crystal	functional	unit cell volume [Å³]	number of formula units Z
antiperovskite Cr₃PtN	BEEF-vdW	56.72	1